Calculated properties

According to PBEsol+DMFT at 600 K with a fixed double counting, paramagnetic, InPdCoSc in P4/nmm, #129 (double counting: fixed, bands: pbesol, kelvin: 600) has a charge gap of the paramagnetic DMFT solution of 0.0 eV, a DMFT mass enhancement 1/Z of 2.04, a Sommerfeld coefficient γ per formula unit from DMFT of 20.2 mJ/(mol K²), a largest long-lived local moment of the paramagnet along a single axis from dynamical mean-field theory of 0.64 Bohr magnetons and a maximum root-mean-square z component of the instantaneous local moment in DMFT of 1.52 Bohr magnetons.
According to PBEsol+DMFT at 600 K with a fixed double counting, paramagnetic, CoMn2Si in I-4m2, #119 has a charge gap of the paramagnetic DMFT solution of 0.0 eV, a maximum root-mean-square z component of the instantaneous local moment in DMFT of 2.89 Bohr magnetons and a largest long-lived local moment of the paramagnet along a single axis from dynamical mean-field theory of 2.44 Bohr magnetons.
According to PBEsol+DMFT at 600 K with a fixed double counting, paramagnetic, Fe5Ge2 in C2/m, #12 has a charge gap of the paramagnetic DMFT solution of 0.0 eV, a maximum root-mean-square z component of the instantaneous local moment in DMFT of 2.30 Bohr magnetons and a largest long-lived local moment of the paramagnet along a single axis from dynamical mean-field theory of 1.74 Bohr magnetons.
According to r2SCAN+DMFT at 600 K with a fixed double counting, paramagnetic, Mn11Nb2ZrHf5 in Pm, #6 (double counting: fixed, bands: r2scan, kelvin: 600) has a charge gap of the paramagnetic DMFT solution of 0.0 eV, a largest long-lived local moment of the paramagnet along a single axis from dynamical mean-field theory of 1.11 Bohr magnetons and a maximum root-mean-square z component of the instantaneous local moment in DMFT of 2.35 Bohr magnetons.